Hf4MoIr3 [Fmmm] by MACE-MPA-0 (machine-learned potential) => cell volume 561.0 Å³, number of atoms in the cell 32, volume per atom 17.53 Å³
MgAgGaTe3 [Cm] by HSE => cell volume 382.5 Å³, number of formula units Z 2
Tl2BaSn2Se4 [C2/m, monoclinic] by r²SCAN+rVV10 => cell volume (Z = 2) 561.2 Å³
Ba2AuO2I [R-3m] by PBEsol+U => cell volume (hexagonal axes) 495.3 Å³, number of atoms in the cell 18, volume per atom 27.52 Å³
ordered Mg0.2Cd0.4Zn0.4Te [C2/m, monoclinic] by MACE-MPA-0 (machine-learned potential) => cell volume (20 atoms) 534.2 Å³
BaNb2O6 [Pmma, orthorhombic] by r²SCAN => cell volume (18 atoms) 254.2 Å³
Pd3Au2Al [Cmmm] by PET-OMat-S (machine-learned potential) => cell volume 382.1 Å³, number of atoms in the cell 24
C6F6 [P21/c, monoclinic] by rVV10 (remark: doubtful: two programs disagree under rVV10) => cell volume 287.3 Å³, number of atoms in the cell 24
Pd2InSe3 [P-3m1, trigonal] by r²SCAN => cell volume (12 atoms) 254.2 Å³
Ti3WSi4 [Pm] by PET-OMAD-S (machine-learned potential) => cell volume 113.9 Å³, number of formula units Z 1, volume per atom 14.24 Å³
KSnS2 [R-3m, rhombohedral] by DFT-LDA => cell volume (hexagonal axes, 12 atoms) 292.1 Å³, volume per atom 24.34 Å³
AgIn2 [P63/mmc, hexagonal] by optB88-vdW => cell volume (Z = 2) 141.0 Å³, volume per atom 23.50 Å³
Cr [Im-3m, cubic] by CHGNet 0.3.0 (machine-learned potential) => cell volume 23.35 Å³, number of atoms in the cell 2
Rb2LiSbCl6 [Fm-3m, cubic] by MACE-MPA-0 (machine-learned potential) => cell volume (Z = 4) 1165 Å³
Ca2SnO4 [Imma, orthorhombic] by r²SCAN => cell volume (28 atoms) 409.6 Å³
Ti3Au2C2 [R-3m] by r²SCAN+rVV10 => cell volume (hexagonal axes, 21 atoms) 279.3 Å³, volume per atom 13.30 Å³